- Mg2TiO4 (qandilite, Fd-3m, 56 atoms per cell, powder, 298 K, after cooling from 890 C, X-ray diffraction): conventional cell volume (experimental) 601.3 Å³, or 10.74 Å³ per atom